When fcc Cu (biaxially strained by -0.8% in the (001) plane) is calculated with EAM (force field), the energy difference ΔE with respect to the unstrained lattice is 0.460 meV per atom and the average in-plane stress (tensile positive) is -0.767 GPa.